DFT results

monoclinic ScNbO<sub>4</sub> (010)/rhombohedral Bi<sub>2</sub>Se<sub>3</sub> (0001) interface
functional: r2SCAN+rVV10
W<sub>sep</sub>: 0.307 J m⁻²
d<sub>min</sub> (film–substrate): 3.02 Å
interface dipole: 0.113 eV

perovskite PrScO<sub>3</sub> (001)/rhombohedral SrCN<sub>2</sub> (01-12) interface, fit 2
functional: r2SCAN+rVV10
W<sub>sep</sub>: 1.20 J m⁻²
d<sub>min</sub> (film–substrate): 2.42 Å
interface dipole: 1.17 eV

tetragonal V<sub>5</sub>Si<sub>3</sub> (100)/cubic YSe (100) interface
functional: r2SCAN+rVV10
W<sub>sep</sub>: 2.08 J m⁻²
d<sub>min</sub> (film–substrate): 2.47 Å
contact potential across the interface: 0.874 eV

hexagonal NbSe<sub>2</sub> (0001)/orthorhombic SiSe<sub>2</sub> (010) interface
functional: r2SCAN+rVV10
remark: this method failed a lab check: work of separation
W<sub>sep</sub>: 0.226 J m⁻²

Pnma HfSi(210) on P21/m HfS3(001)
functional: r2SCAN+rVV10
remark: this method failed a lab check: work of separation
W<sub>sep</sub>: 0.86 J m⁻²

cubic NiAl (110)/orthorhombic CuSbS<sub>2</sub> (001) interface
functional: r2SCAN+rVV10
remark: this method failed a lab check: work of separation
W<sub>sep</sub>: 1.28 J m⁻²

rosiaite-type PbSb<sub>2</sub>O<sub>6</sub> (11-20)/InSe (0001) (P-6m2) interface
functional: r2SCAN+rVV10
W<sub>sep</sub>: 0.258 J m⁻²
d<sub>min</sub> (film–substrate): 2.96 Å
interface dipole: 0.226 eV

cubic TiRu (100)/tetragonal SnF<sub>4</sub> (001) interface
functional: r2SCAN+rVV10
remark: this method failed a lab check: work of separation
W<sub>sep</sub>: 0.83 J m⁻²

orthorhombic FeP<sub>2</sub> (101)/tetragonal InGaAs<sub>2</sub> (001) [zincblende (100)] interface
functional: r2SCAN+rVV10
W<sub>sep</sub>: 1.73 J m⁻²
d<sub>min</sub> (film–substrate): 2.30 Å
interface dipole: 0.678 eV

AlB2-type YSi<sub>2</sub> (10-10)/tetragonal Cu<sub>2</sub>ZnSnSe<sub>4</sub> (100) interface
functional: r2SCAN+rVV10
remark: this method failed a lab check: work of separation
W<sub>sep</sub>: 1.19 J m⁻²

δ-Ni<sub>2</sub>Si (001)/monoclinic ScNbO<sub>4</sub> (110) interface
functional: r2SCAN+rVV10
remark: this method failed a lab check: work of separation
W<sub>sep</sub>: 1.86 J m⁻²

P-3m1 BaMg2P2(0001) on P63/mmc MoS2(0001)
functional: r2SCAN+rVV10
W<sub>sep</sub>: 0.489 J m⁻²
d<sub>min</sub> (film–substrate): 2.77 Å
interface dipole: -0.738 eV

fcc Cu (100)/cubic ZrMo<sub>2</sub> (100) interface
functional: r2SCAN+rVV10
W<sub>sep</sub>: 3.50 J m⁻²
d<sub>min</sub> (film–substrate): 2.49 Å
contact potential across the interface: 0.63 eV

rock-salt PaN (100)/cubic BAs (110) interface
functional: r2SCAN+rVV10
remark: this method failed a lab check: work of separation
W<sub>sep</sub>: 2.25 J m⁻²

cubic ScN (100)/cubic TiPtSn (100) interface
functional: r2SCAN+rVV10
W<sub>sep</sub>: 1.22 J m⁻²
d<sub>min</sub> (film–substrate): 2.12 Å
interface dipole: -0.818 eV

rock-salt TbTe (100)/monoclinic CuAl (001) interface
functional: r2SCAN+rVV10
W<sub>sep</sub>: 1.48 J m⁻²
d<sub>min</sub> (film–substrate): 2.57 Å
contact potential across the interface: -1.01 eV

rhombohedral Al<sub>2</sub>O<sub>3</sub> (01-12)/orthorhombic BaI<sub>2</sub> (001) interface, fit 2
functional: r2SCAN+rVV10
W<sub>sep</sub>: 0.567 J m⁻²
d<sub>min</sub> (film–substrate): 2.70 Å
interface dipole: 0.443 eV

L12 NbRh<sub>3</sub> (100)/bcc Cs (100) interface
functional: r2SCAN+rVV10
W<sub>sep</sub>: 1.33 J m⁻²
d<sub>min</sub> (film–substrate): 3.05 Å
contact potential across the interface: 2.66 eV

cubic ScPt (110)/1T'-MoTe<sub>2</sub> (001) interface
functional: r2SCAN+rVV10
W<sub>sep</sub>: 1.18 J m⁻²
d<sub>min</sub> (film–substrate): 2.69 Å
contact potential across the interface: -1.06 eV

hexagonal TaB<sub>2</sub> (0001)/hexagonal Re (0001) interface
functional: r2SCAN+rVV10
W<sub>sep</sub>: 5.80 J m⁻²
d<sub>min</sub> (film–substrate): 2.61 Å
contact potential across the interface: -0.192 eV

orthorhombic BaSiO<sub>3</sub> (001)/orthorhombic RuAs<sub>2</sub> (010) interface
functional: r2SCAN+rVV10
W<sub>sep</sub>: 0.522 J m⁻²
d<sub>min</sub> (film–substrate): 2.89 Å
interface dipole: -1.33 eV

cubic Ge (111)/trigonal Li<sub>2</sub>ZrF<sub>6</sub> (10-10) interface
functional: r2SCAN+rVV10
W<sub>sep</sub>: 0.23 J m⁻²
d<sub>min</sub> (film–substrate): 2.85 Å
interface dipole: 0.65 eV

Pnma LaLuO3(001) on Pbcn Rh2S3(001)
functional: r2SCAN+rVV10
W<sub>sep</sub>: 1.75 J m⁻²
d<sub>min</sub> (film–substrate): 2.08 Å
interface dipole: -2.03 eV

cubic Cs<sub>2</sub>TeBr<sub>6</sub> (100)/cubic GaAs (100) interface, fit 3
functional: r2SCAN+rVV10
W<sub>sep</sub>: 0.250 J m⁻²
d<sub>min</sub> (film–substrate): 2.64 Å
interface dipole: -1.40 eV